First-principles data

Calculations on orthorhombic InI in Cmcm, orthorhombic with MACE-MPA-0 (machine-learned potential) yield a unit cell volume of 320.4 Å³ and a number of formula units Z of 4. Calculations on orthorhombic ordered Mg0.5Hg0.5Se in Pmn21, orthorhombic with r2SCAN yield a unit cell volume (8 atoms) of 222.7 Å³. With PBEsol, we obtain for tetragonal Co2PrSi2 in I4/mmm, tetragonal a unit cell volume (10 atoms) of 146.5 Å³. With r2SCAN, we obtain for Bi3TiF13 in Cmcm a unit cell volume of 1070 Å³ and a number of atoms in the cell of 68. With r2SCAN, we obtain for tetragonal Ga4Ti2Hf in I4/mmm, tetragonal a unit cell volume of 228.9 Å³, a number of formula units Z of 2 and a volume per atom of 16.35 Å³. Calculations on monoclinic PCl4 in P21, monoclinic with r2SCAN+D4 yield a unit cell volume of 549.2 Å³ and a number of atoms in the cell of 20. Calculations on orthorhombic Mg2Si in Cmc21, orthorhombic with PBE yield a unit cell volume of 723.6 Å³ and a number of atoms in the cell of 36. Calculations on tetragonal SnCs2Cl2At2 in I4/mmm, tetragonal with PET-MAD-S 1.6 (machine-learned potential) yield a unit cell volume (14 atoms) of 616.3 Å³ and a volume per atom of 44.02 Å³. With PBEsol, we obtain for orthorhombic WBi2O6 in Cmce, orthorhombic a unit cell volume (Z = 4) of 482.7 Å³. Calculations on Y4N2BrCl5 in Cm with PET-OMAD-S (machine-learned potential) yield a unit cell volume (24 atoms) of 540.7 Å³. With CAM-B3LYP, we obtain for rhombohedral SnPbSSe in R3m, rhombohedral (remark: doubtful: it relaxed to a cell whose proportions differ from the given one's by over 8%) a unit cell volume (hexagonal axes, Z = 6) of 710.6 Å³. With rigid-ion Morse (force field), we obtain for Sr2ZrTiO6 in I4/m a unit cell volume of 262.0 Å³ and a number of formula units Z of 2. Calculations on orthorhombic Rh2KO4 in Pmmn, orthorhombic with r2SCAN yield a unit cell volume of 403.2 Å³ and a number of formula units Z of 4. With r2SCAN, we obtain for cubic BiIrTe in P213, cubic a unit cell volume of 283.2 Å³ and a number of atoms in the cell of 12. Calculations on trigonal Ga4AlInAs6 in P3m1, trigonal with PET-MAD-S 1.6+D3(BJ) (machine-learned potential) yield a unit cell volume of 280.8 Å³ and a number of formula units Z of 1. Calculations on hexagonal Al3NiIr2Ti3 in P-62m, hexagonal with r2SCAN yield a unit cell volume (9 atoms) of 132.3 Å³ and a volume per atom of 14.70 Å³.